Calculated properties

With AFQMC on the volume (with the RPA's size correction), we obtain for Sr2PF (No. 59) a B_AFQMC of 50.4 GPa, an equilibrium volume V_0 from auxiliary-field QMC of 25.33 Å^3/atom and an auxiliary-field quantum Monte Carlo correction to the volume of -0.9 %.
Calculations on lanthanum pentanickel/4H-SiC(000-1) with r²SCAN yield an energy per unit interface area of 1.12 J m-2.